DFT results

[DFT-r2SCAN] Pb-substituted Cu₂Al₃ (2 of 12 Al sites) (remark: it fails the test of stability): volume change on forming from the elements = 3.79 %, heat of formation = -0.0360 eV/atom, energy above competing phases = 0.16 eV/atom
[DFT-r2SCAN] rhombohedral Mg₄Ag₃Bi (R3̄m, No. 166): energy above hull = 78 meV/atom, cohesive energy = 2.37 eV/atom, states at Fermi level = 0.28 per eV per atom, unenhanced Sommerfeld coefficient = 5.28 mJ/(mol K²), density = 6.35 g/cm³, formation energy with spin-orbit coupling = -0.150 eV/atom
[DFT-r2SCAN] B2 ErZn (Pm3̄m, No. 221): energy above hull = 0.0 meV/atom, states at Fermi level = 0.85 per eV per atom, unenhanced Sommerfeld coefficient = 4.00 mJ/(mol K²), density = 8.94 g/cm³
[PBEsol+DMFT] orthorhombic Ir₂RhAl₃ (Cmmm, No. 65), biaxially strained by -1% in the (001) plane: electronic heat capacity coefficient γ = 3.360 mJ/(mol K²)
[PBEsol+DMFT] tetragonal RhNi₃ (I4/mmm, No. 139): electronic heat capacity coefficient γ = 42.40 mJ/(mol K²)
[DFT-r2SCAN] tetragonal Ba₂SrPd₂ (P4/mbm, No. 127): energy above hull = 43 meV/atom, cohesive energy = 3.29 eV/atom, states at Fermi level = 0.29 per eV per atom, unenhanced Sommerfeld coefficient = 3.45 mJ/(mol K²), density = 5.75 g/cm³
[DFT-r2SCAN] ScMg2Cu9 (R-3m): energy above hull = 11 meV/atom, cohesive energy = 3.68 eV/atom, states at Fermi level = 0.45 per eV per atom, unenhanced Sommerfeld coefficient = 12.7 mJ/(mol K²), density = 6.67 g/cm³
[DFT-r2SCAN] rhombohedral TiBe₃ (R3̄m, No. 166): energy above hull = 0.0 meV/atom, cohesive energy = 4.26 eV/atom, states at Fermi level = 0.32 per eV per atom, unenhanced Sommerfeld coefficient = 3.08 mJ/(mol K²), density = 3.04 g/cm³; vs experimental value: density 3.008 g/cm³ (X-ray density)
[r2SCAN+rVV10] monoclinic Ba₆TeSe₃S₂ (C2/m, No. 12): vibrational entropy (50 K) = 88 J/(mol K), vibrational entropy (100 K) = 229 J/(mol K), vibrational entropy (200 K) = 415 J/(mol K), vibrational entropy (298 K) = 530 J/(mol K), vibrational entropy (600 K) = 737 J/(mol K), vibrational entropy (1000 K) = 889 J/(mol K)
[PBEsol+DMFT] trigonal AgCo₄Ni₃ (P3m1, No. 156), biaxially strained by -2.25% in the (0001) plane: electronic heat capacity coefficient γ = 84.96 mJ/(mol K²)
[a learned potential, quasi-harmonic to first order, at constant pressure, without any electrons' part, on a structure that the potential relaxed and DFT didn't] hexagonal WRe₄OsC₃ (P6₃mc, No. 186): heat capacity at constant pressure at 300 K by a learned potential = 176.4 J/(mol K)
[PBEsol+DMFT] tetragonal Ir₅Rh₄ (I4/mmm, No. 139): electronic heat capacity coefficient γ = 22.968 mJ/(mol K²)
[DFT-PBEsol] K4CdAs2 (R-3m): mean linear thermal expansion coefficient at 300 K = 27.02 10⁻⁶/K, thermal expansion coefficient across the c axis at 300 K = 35.44 10⁻⁶/K, thermal expansion coefficient along the c axis at 300 K = 10.19 10⁻⁶/K, mean Grüneisen parameter at 300 K = 1.193, heat capacity at constant pressure at 300 K = 175.49 J/(mol K), entropy at 298.15 K = 326.27 J/(mol K)
[DFT-r2SCAN] Sc2ZrIn (P4/mmm): energy above hull = 44 meV/atom, cohesive energy = 4.35 eV/atom, states at Fermi level = 0.68 per eV per atom, unenhanced Sommerfeld coefficient = 6.40 mJ/(mol K²), density = 5.34 g/cm³
[DFT-r2SCAN] tetragonal YAgCr₂O₈ (I4̄m2, No. 119): vibrational entropy (50 K) = 26 J/(mol K), vibrational entropy (100 K) = 85 J/(mol K), vibrational entropy (200 K) = 190 J/(mol K), vibrational entropy (298 K) = 272 J/(mol K), vibrational entropy (600 K) = 446 J/(mol K), vibrational entropy (1000 K) = 590 J/(mol K)
[DFT-r2SCAN] monoclinic La₃Au₄In₇ (C2/m, No. 12): energy above hull = 0.0 meV/atom, cohesive energy = 3.71 eV/atom, states at Fermi level = 0.37 per eV per atom, unenhanced Sommerfeld coefficient = 12.2 mJ/(mol K²), density = 9.78 g/cm³, formation energy with spin-orbit coupling = -0.711 eV/atom
[DFT-r2SCAN] orthorhombic MnFe₂Sn₃ (Cmmm, No. 65): vibrational entropy (50 K) = 21.6 J/(mol K), vibrational entropy (100 K) = 71.4 J/(mol K), vibrational entropy (200 K) = 153.0 J/(mol K), vibrational entropy (298 K) = 208.2 J/(mol K), vibrational entropy (600 K) = 309.6 J/(mol K), vibrational entropy (1000 K) = 385.2 J/(mol K)
[DFT-r2SCAN] orthorhombic CuSbOTe (Pbcm, No. 57): energy above hull = 112 meV/atom, cohesive energy = 3.42 eV/atom, states at Fermi level = 0.04 per eV per atom, unenhanced Sommerfeld coefficient = 0.36 mJ/(mol K²), density = 6.85 g/cm³, formation energy with spin-orbit coupling = -0.516 eV/atom
[r2SCAN+rVV10] PtS2 (R-3m): vibrational entropy (50 K) = 6.9 J/(mol K), vibrational entropy (100 K) = 20.7 J/(mol K), vibrational entropy (200 K) = 51.0 J/(mol K), vibrational entropy (298 K) = 75.3 J/(mol K), vibrational entropy (600 K) = 123.9 J/(mol K), vibrational entropy (1000 K) = 161.4 J/(mol K); vs experimental value: PtS2 (P-3m1): standard entropy 74.68 J/(mol K) (298 K)
[DFT-r2SCAN] orthorhombic CaMnP₂ (Pnma, No. 62): energy above hull = 52 meV/atom, cohesive energy = 3.95 eV/atom, states at Fermi level = 0.05 per eV per atom, unenhanced Sommerfeld coefficient = 0.44 mJ/(mol K²), density = 3.41 g/cm³
[DFT-r2SCAN] tetragonal NiRh₃Zn₄ (P4/mmm, No. 123): energy above hull = 5 meV/atom, cohesive energy = 3.76 eV/atom, states at Fermi level = 0.42 per eV per atom, unenhanced Sommerfeld coefficient = 7.92 mJ/(mol K²), density = 10.14 g/cm³
[PBEsol+DMFT] Sc4ZrFe5 (P4/mmm), at 6 GPa: electronic heat capacity coefficient γ = 80.26 mJ/(mol K²)
[DFT-r2SCAN] trigonal Sr₂Ni₄GeSi (P3̄m1, No. 164): energy above hull = 11 meV/atom, cohesive energy = 4.29 eV/atom, states at Fermi level = 0.54 per eV per atom, unenhanced Sommerfeld coefficient = 10.16 mJ/(mol K²), density = 5.68 g/cm³
[DFT-r2SCAN] monoclinic Pd₄Au₃Zn₂ (C2/m, No. 12): energy above hull = 54 meV/atom, cohesive energy = 3.60 eV/atom, states at Fermi level = 0.27 per eV per atom, unenhanced Sommerfeld coefficient = 5.76 mJ/(mol K²), density = 13.68 g/cm³, formation energy with spin-orbit coupling = -0.310 eV/atom